First-principles data

According to r2SCAN, tetragonal Y$_{2}$ScPd$_{9}$ (space group P4/mmm) has an E$_{hull}$ of 4 meV atom⁻¹, a cohesive energy of the solid of 4.97 eV/atom, a DOS at the Fermi level of 0.42 per eV per atom, an unenhanced Sommerfeld coefficient γ of 11.9 mJ/(mol K²) and a D$_{calc}$ of 9.79 g/cm^3.

According to r2SCAN, tetragonal YZrPd$_{2}$ (space group P4/mmm) has an E$_{hull}$ of 70 meV atom⁻¹, a cohesive energy of the solid of 5.23 eV/atom, a DOS at the Fermi level of 0.91 per eV per atom, an unenhanced Sommerfeld coefficient γ of 8.60 mJ/(mol K²) and a D$_{calc}$ of 8.07 g/cm^3.

According to r2SCAN, La2AgAuSi2 (space group P-6m2) has an E$_{hull}$ of 4 meV atom⁻¹, a cohesive energy of the solid of 4.69 eV/atom, a DOS at the Fermi level of 0.29 per eV per atom, an unenhanced Sommerfeld coefficient γ of 4.14 mJ/(mol K²), a D$_{calc}$ of 7.51 g/cm^3 and a SOC-corrected formation energy of -0.792 eV/atom.

According to r2SCAN, Sc2Pd2Si (space group C2/c) has an E$_{hull}$ of 51 meV atom⁻¹, a cohesive energy of the solid of 5.10 eV/atom, a DOS at the Fermi level of 0.46 per eV per atom, an unenhanced Sommerfeld coefficient γ of 5.45 mJ/(mol K²) and a D$_{calc}$ of 6.35 g/cm^3.

According to r2SCAN, tetragonal LaGaSn$_{2}$ (space group P4/mmm) has an E$_{hull}$ of 53 meV atom⁻¹, a cohesive energy of the solid of 3.88 eV/atom, a DOS at the Fermi level of 0.36 per eV per atom, an unenhanced Sommerfeld coefficient γ of 3.40 mJ/(mol K²), a D$_{calc}$ of 7.18 g/cm^3 and a SOC-corrected formation energy of -0.557 eV/atom.

According to r2SCAN, Ni2IrSb6 (space group P-31m) has an E$_{hull}$ of 69 meV atom⁻¹, a cohesive energy of the solid of 3.75 eV/atom, a DOS at the Fermi level of 0.29 per eV per atom, an unenhanced Sommerfeld coefficient γ of 6.12 mJ/(mol K²), a D$_{calc}$ of 8.90 g/cm^3 and a SOC-corrected formation energy of -0.226 eV/atom.

At the r2SCAN level, tetragonal NbNi$_{15}$Ge$_{4}$ (space group P4/mmm) shows an E$_{hull}$ of 4 meV atom⁻¹, a cohesive energy of the solid of 4.84 eV/atom, a DOS at the Fermi level of 0.21 per eV per atom, an unenhanced Sommerfeld coefficient γ of 10.0 mJ/(mol K²) and a D$_{calc}$ of 9.34 g/cm^3.

At the r2SCAN level, triclinic Sc$_{5}$MgZr$_{2}$ (space group P$\bar{1}$) shows an E$_{hull}$ of 93 meV atom⁻¹, a cohesive energy of the solid of 4.08 eV/atom, a DOS at the Fermi level of 1.17 per eV per atom, an unenhanced Sommerfeld coefficient γ of 22.00 mJ/(mol K²) and a D$_{calc}$ of 3.72 g/cm^3.

According to r2SCAN, orthorhombic CrMnRu$_{2}$ (space group Amm2) has an E$_{hull}$ of 141 meV atom⁻¹, a cohesive energy of the solid of 4.76 eV/atom, a DOS at the Fermi level of 0.67 per eV per atom, an unenhanced Sommerfeld coefficient γ of 6.32 mJ/(mol K²) and a D$_{calc}$ of 9.63 g/cm^3.

At the r2SCAN level, orthorhombic HfZr$_{2}$Co (space group Pnma) shows an E$_{hull}$ of 91 meV atom⁻¹, a cohesive energy of the solid of 5.73 eV/atom, a DOS at the Fermi level of 1.20 per eV per atom, an unenhanced Sommerfeld coefficient γ of 11.32 mJ/(mol K²), a D$_{calc}$ of 8.78 g/cm^3 and a SOC-corrected formation energy of -0.118 eV/atom.

According to r2SCAN, tetragonal AcMnOsGe$_{2}$ (space group I$\bar{4}$m2) has an E$_{hull}$ of 27 meV atom⁻¹, a cohesive energy of the solid of 5.03 eV/atom, a DOS at the Fermi level of 0.34 per eV per atom, an unenhanced Sommerfeld coefficient γ of 4.00 mJ/(mol K²), a D$_{calc}$ of 10.26 g/cm^3 and a SOC-corrected formation energy of -0.500 eV/atom.

According to r2SCAN, tetragonal Y$_{2}$Au$_{4}$Zn$_{3}$In (space group P$\bar{4}$m2) has an E$_{hull}$ of 73 meV atom⁻¹, a cohesive energy of the solid of 3.43 eV/atom, a DOS at the Fermi level of 0.47 per eV per atom, an unenhanced Sommerfeld coefficient γ of 11.1 mJ/(mol K²), a D$_{calc}$ of 10.57 g/cm^3 and a SOC-corrected formation energy of -0.582 eV/atom.

According to r2SCAN, tetragonal LaCoRhSi$_{2}$ (space group I$\bar{4}$m2) has an E$_{hull}$ of 17 meV atom⁻¹, a cohesive energy of the solid of 5.56 eV/atom, a DOS at the Fermi level of 0.54 per eV per atom, an unenhanced Sommerfeld coefficient γ of 6.35 mJ/(mol K²) and a D$_{calc}$ of 6.94 g/cm^3.

According to r2SCAN, orthorhombic BaMg$_{5}$Pd$_{2}$ (space group Immm) has an E$_{hull}$ of 10 meV atom⁻¹, a cohesive energy of the solid of 2.76 eV/atom, a DOS at the Fermi level of 0.55 per eV per atom, an unenhanced Sommerfeld coefficient γ of 10.40 mJ/(mol K²) and a D$_{calc}$ of 4.10 g/cm^3.

At the r2SCAN level, monoclinic LiZn$_{3}$F$_{8}$ (space group Cm) shows an E$_{hull}$ of 55 meV atom⁻¹, a cohesive energy of the solid of 3.51 eV/atom, a DOS at the Fermi level of 0.26 per eV per atom, an unenhanced Sommerfeld coefficient γ of 7.3 mJ/(mol K²) and a D$_{calc}$ of 3.82 g/cm^3.

At the r2SCAN level, Dy2Mn3Si5 (space group P4/mnc) shows an E$_{hull}$ of 0.0 meV atom⁻¹, a DOS at the Fermi level of 0.40 per eV per atom, an unenhanced Sommerfeld coefficient γ of 9.3 mJ/(mol K²), a D$_{calc}$ of 6.78 g/cm^3 and a total magnetic moment μ$_{tot}$ excluding 4f electrons of 1.75 μB per formula unit.

At the r2SCAN level, L21 ThAu$_{2}$In shows an E$_{hull}$ of 0.0 meV atom⁻¹, a cohesive energy of the solid of 4.49 eV/atom, a DOS at the Fermi level of 0.48 per eV per atom, an unenhanced Sommerfeld coefficient γ of 4.48 mJ/(mol K²), a D$_{calc}$ of 13.49 g/cm^3 and a SOC-corrected formation energy of -0.708 eV/atom.

According to r2SCAN, tetragonal La$_{2}$Ni$_{4}$AuGe$_{3}$ (space group P$\bar{4}$m2) has an E$_{hull}$ of 48 meV atom⁻¹, a cohesive energy of the solid of 4.77 eV/atom, a DOS at the Fermi level of 0.71 per eV per atom, an unenhanced Sommerfeld coefficient γ of 16.7 mJ/(mol K²), a D$_{calc}$ of 8.81 g/cm^3 and a SOC-corrected formation energy of -0.619 eV/atom.

At the r2SCAN level, orthorhombic HfNbB$_{3}$ (space group Cmcm) shows an E$_{hull}$ of 13 meV atom⁻¹, a cohesive energy of the solid of 7.24 eV/atom, a DOS at the Fermi level of 0.14 per eV per atom, an unenhanced Sommerfeld coefficient γ of 1.70 mJ/(mol K²), a D$_{calc}$ of 9.62 g/cm^3 and a SOC-corrected formation energy of -0.970 eV/atom.

At the r2SCAN level, Mg3RhAl3Ge2 (space group P-62m) shows an E$_{hull}$ of 75 meV atom⁻¹, a cohesive energy of the solid of 3.65 eV/atom, a DOS at the Fermi level of 0.42 per eV per atom, an unenhanced Sommerfeld coefficient γ of 8.82 mJ/(mol K²) and a D$_{calc}$ of 4.28 g/cm^3.

According to r2SCAN, rhombohedral Ba$_{4}$Rh$_{3}$ZrO$_{12}$ (space group R$\bar{3}$m) has an E$_{hull}$ of 0.0 meV atom⁻¹, a cohesive energy of the solid of 5.53 eV/atom, a DOS at the Fermi level of 0.34 per eV per atom, an unenhanced Sommerfeld coefficient γ of 16.2 mJ/(mol K²) and a D$_{calc}$ of 6.79 g/cm^3.

According to r2SCAN, orthorhombic SrPdZn$_{2}$ (space group Cmcm) has an E$_{hull}$ of 13 meV atom⁻¹, a cohesive energy of the solid of 2.69 eV/atom, a DOS at the Fermi level of 0.54 per eV per atom, an unenhanced Sommerfeld coefficient γ of 5.08 mJ/(mol K²) and a D$_{calc}$ of 6.26 g/cm^3.

At the r2SCAN level, orthorhombic Y$_{3}$Ga$_{3}$Al$_{2}$ (space group Cmcm) shows an E$_{hull}$ of 24 meV atom⁻¹, a cohesive energy of the solid of 4.18 eV/atom, a DOS at the Fermi level of 0.50 per eV per atom, an unenhanced Sommerfeld coefficient γ of 9.44 mJ/(mol K²) and a D$_{calc}$ of 5.17 g/cm^3.

At the r2SCAN level, Pd6BP (space group R-3) shows an E$_{hull}$ of 34 meV atom⁻¹, a cohesive energy of the solid of 4.63 eV/atom, a DOS at the Fermi level of 0.47 per eV per atom, an unenhanced Sommerfeld coefficient γ of 8.80 mJ/(mol K²) and a D$_{calc}$ of 9.80 g/cm^3.